MACE-MPA-0 (machine-learned potential) run on lead scandium niobate (space group Amm2) finished: volume of the conventional unit cell = 290.8 Å³, number of formula units Z = 2, volume per atom = 14.54 Å³
r2SCAN run on MgCuAl2 (space group Cmcm) finished: unit cell volume = 258.8 Å³, number of atoms in the cell = 16
SevenNet-l3i5 (machine-learned potential) run on CeCuOTe (space group P4/nmm) finished: unit cell volume (8 atoms) = 155.0 Å³, volume per atom = 19.38 Å³
r²SCAN+D4 run on (S4)(PF6)2 (space group C2/m) finished: unit cell volume (Z = 2) = 527.4 Å³
mBEEF run on Mg5PrLu2 (space group I4/mmm) finished: cell volume = 410.4 Å³, number of formula units Z = 2
r²SCAN+rVV10 run on CsBiSiS4 (space group P21/c) finished: cell volume V = 781.2 Å³, number of formula units Z = 4
rev-vdW-DF2 run on PbSnAs2 (space group R3m) finished: unit cell volume (hexagonal axes) = 408.9 Å³, number of formula units Z = 3
r²SCAN+rVV10 run on C19H24N4O2 (space group P1) finished: unit cell volume (49 atoms) = 419.9 Å³
MACE-MPA-0 (machine-learned potential) run on La2OS2 (space group P21/c) finished: unit cell volume (20 atoms) = 454.0 Å³
r2SCAN run on Ti3MoN5 (space group C2/m) finished: volume of the conventional unit cell (Z = 12) = 1107 Å³
r2SCAN run on Ba6Ag3Au (space group P21/m) finished: unit cell volume = 854.6 Å³, number of formula units Z = 2, volume per atom = 42.73 Å³
r²SCAN+rVV10 run on Sn4Se3S (space group Pmn21) finished: cell volume V = 433.0 Å³, number of formula units Z = 2
PET-OMAD-S (machine-learned potential) run on Ga4NPAs2 (space group I-42m) finished: cell volume V = 598.6 Å³, number of atoms in the cell = 32
r²SCAN+rVV10 run on CuCdAlTe3 (space group Cm) finished: unit cell volume (Z = 2) = 352.2 Å³
LDA run on Cs2Pb2ClBr5 (space group Fmm2) finished: cell volume = 1439 Å³, number of atoms in the cell = 40, volume per atom = 35.98 Å³
PBEsol run on Nb3W3Mo2 (space group Immm) finished: unit cell volume = 258.4 Å³, number of atoms in the cell = 16
r2SCAN run on Hf4Zr2Sn3N4 (space group P3m1) finished: unit-cell volume (Z = 1) = 207.3 Å³
LDA run on Mg2Cd2SeTe3 (space group Amm2) finished: cell volume (16 atoms) = 493.3 Å³
r2SCAN run on RbNaHg2Br6 (space group R-3) finished: unit cell volume (hexagonal axes) = 1118 Å³, number of atoms in the cell = 30
r2SCAN run on Ta3W4C3 (space group P4/nmm) finished: unit cell volume = 261.6 Å³, number of atoms in the cell = 20
r2SCAN run on Cu2ZnGa2Se5 (space group Cm) finished: cell volume V = 440.8 Å³, number of formula units Z = 2, volume per atom = 22.04 Å³
PBE run on NbPtNi (space group Imm2) finished: cell volume = 88.35 Å³, number of atoms in the cell = 6, volume per atom = 14.72 Å³
LDA run on Nb2W3 (space group R-3m) finished: unit cell volume (hexagonal axes, Z = 3) = 240.4 Å³
r²SCAN+rVV10 run on rhombohedral bismuth (space group R-3m) finished: unit-cell volume (hexagonal axes, 6 atoms) = 212.7 Å³
LDA run on Hf2SiO (space group P63/mmc) finished: cell volume V = 111.2 Å³, number of formula units Z = 2, volume per atom = 13.91 Å³
SOGGA run on TlI (space group Fm-3m) finished: conventional cell volume = 320.6 Å³, number of formula units Z = 4
HSE06 run on KRhSe2 (space group P-3m1) finished: cell volume V = 91.81 Å³, number of formula units Z = 1
r²SCAN+rVV10 run on KAsP2S6 (space group P21) finished: unit cell volume = 485.4 Å³, number of formula units Z = 2
optB88-vdW run on rock salt potassium fluoride finished: unit cell volume = 148.7 Å³, number of formula units Z = 4
r2SCAN run on Sm3Ga5SiO14 (space group P3) finished: unit cell volume (23 atoms) = 279.0 Å³
HSE06 run on ThCr2Si2-type LaCo2Si2 finished: conventional cell volume = 157.5 Å³, number of formula units Z = 2
SevenNet-l3i5 (machine-learned potential) run on TaMo5 (space group Cmmm) finished: cell volume V (12 atoms) = 194.7 Å³